Computed values

At the r2SCAN+U level, monoclinic Mg<sub>3</sub>Mo<sub>7</sub>O<sub>24</sub> (magnesium molybdenum oxide) (space group P2<sub>1</sub>, no. 4) shows a magnetic moment of 0.00 μB/formula unit.
According to r2SCAN+rVV10, rhombohedral Ga<sub>25</sub>RbGe<sub>23</sub>Te<sub>24</sub> (space group R3, no. 146) has a total magnetic moment per formula unit of 0.00 Bohr magnetons.
At the DFT (r2SCAN) level, rhombohedral intermetallic Ba<sub>9</sub>Ni (space group R3m, no. 160) shows a magnetic moment per formula unit of 0.06 μB.
According to r2SCAN+U, tetragonal RuVO<sub>4</sub> (ruthenium vanadium oxide) (space group I4<sub>1</sub>md, no. 109) has a magnetic moment of 0.99 μB/formula unit.
According to hybrid DFT (HSE06), triclinic K<sub>2</sub>H<sub>4</sub>CoTe<sub>2</sub>O<sub>10</sub> (space group P-1, no. 2) (remark: another spin order may be lower) has a total spin moment per formula unit of 1.00 μB.
At the DFT (r2SCAN) level, monoclinic Sc<sub>3</sub>Hf<sub>2</sub>N<sub>5</sub> (scandium hafnium nitride) (space group C2/m, no. 12) shows a total magnetic moment of 0.00 μB/formula unit.
According to r2SCAN+U, monoclinic Am<sub>2</sub>TiVO<sub>6</sub> (americium titanium vanadium oxide) (space group C2/m, no. 12) has a net moment of 0.00 μB/formula unit.
According to DFT (PBE), monoclinic intermetallic Ba<sub>2</sub>Ni<sub>2</sub>Cd (space group C2/c, no. 15) has a magnetic moment of 0.00 μB per formula unit.
At the DFT (r2SCAN) level, cubic intermetallic BaIr<sub>2</sub> (space group Fd-3m, no. 227) shows a net magnetisation of 0.53 μB per formula unit.
At the r2SCAN+rVV10 level, orthorhombic Ba<sub>5</sub>In<sub>2</sub>Sb<sub>6</sub> (barium indium antimonide) (space group Pbam, no. 55) shows a net magnetisation of 0.00 μB per formula unit.
At the DFT-LDA level, filled skutterudite Ru4EuP12 shows a total spin moment per formula unit of 6.65 μB.
At the hybrid DFT (HSE06) level, orthorhombic intermetallic NbCo<sub>5</sub> (space group Cmmm, no. 65) (remark: doubtful: the cell isn't fully relaxed) shows a magnetic moment of 8.57 μB/formula unit.